When a-ZnO-GeO<sub>2</sub>-WO<sub>3</sub> (molar ratio 52:28:20) is calculated with r2SCAN+rVV10 (remark: a learned potential made the glass), the Cahill-Pohl minimum thermal conductivity at 300 K is 0.77 W/(m K), the Cahill-Pohl minimum thermal conductivity at high temperature is 0.83 W/(m K), the longitudinal speed of sound is 4.01 km/s and the transverse speed of sound is 2.12 km/s. When a-Si<sub>0.75</sub>Zr<sub>0.25</sub>O<sub>0.69</sub>N<sub>0.88</sub> is calculated with r2SCAN+rVV10 (remark: a learned potential made the glass), the Cahill-Pohl minimum thermal conductivity at 300 K is 1.3 W/(m K), the Cahill-Pohl minimum thermal conductivity at high temperature is 1.6 W/(m K), the longitudinal speed of sound is 7.27 km/s and the transverse speed of sound is 4.10 km/s. When amorphous Ge22In14S58Se6 is calculated with r2SCAN+rVV10 (remark: a learned potential made the glass; its conductivities tend to be high), the Cahill-Pohl minimum thermal conductivity at 300 K is 0.40 W/(m K), the Cahill-Pohl minimum thermal conductivity at high temperature is 0.42 W/(m K), the longitudinal speed of sound is 3.11 km/s and the transverse speed of sound is 1.73 km/s. We ran r2SCAN+rVV10 on a-SnO<sub>2</sub>-SiO<sub>2</sub> (30 mol% SiO<sub>2</sub>, balance SnO<sub>2</sub>) (remark: a learned potential made the glass) and found that its Cahill-Pohl minimum thermal conductivity at 300 K is 0.94 W/(m K), its Cahill-Pohl minimum thermal conductivity at high temperature is 1.0 W/(m K), its longitudinal speed of sound is 5.02 km/s and its transverse speed of sound is 2.69 km/s. We ran r2SCAN+rVV10 on a-Te<sub>44</sub>Sb<sub>39</sub>Ge<sub>17</sub> (remark: a learned potential made the glass; its conductivities tend to be high) and found that its Cahill-Pohl minimum thermal conductivity at 300 K is 0.26 W/(m K), its Cahill-Pohl minimum thermal conductivity at high temperature is 0.27 W/(m K), its longitudinal speed of sound is 2.38 km/s and its transverse speed of sound is 1.29 km/s. We ran r2SCAN+rVV10 on a-TiO<sub>2</sub>-La<sub>2</sub>O<sub>3</sub> (molar ratio 79.5:20.5) (remark: a learned potential made the glass) and found that its Cahill-Pohl minimum thermal conductivity at 300 K is 0.99 W/(m K), its Cahill-Pohl minimum thermal conductivity at high temperature is 1.1 W/(m K), its longitudinal speed of sound is 5.61 km/s and its transverse speed of sound is 2.82 km/s. When a-SiO<sub>2</sub>-CaO-ZrO<sub>2</sub> (molar ratio 58:33:9) is calculated with r2SCAN+rVV10 (remark: a learned potential made the glass), the Cahill-Pohl minimum thermal conductivity at 300 K is 1.0 W/(m K), the Cahill-Pohl minimum thermal conductivity at high temperature is 1.2 W/(m K), the longitudinal speed of sound is 5.67 km/s and the transverse speed of sound is 3.11 km/s. We ran r2SCAN+rVV10 on a-Si<sub>26</sub>Te<sub>26</sub>Ge<sub>24</sub>Se<sub>24</sub> (remark: a learned potential made the glass; its conductivities tend to be high) and found that its Cahill-Pohl minimum thermal conductivity at 300 K is 0.34 W/(m K), its Cahill-Pohl minimum thermal conductivity at high temperature is 0.34 W/(m K), its longitudinal speed of sound is 2.80 km/s and its transverse speed of sound is 1.58 km/s.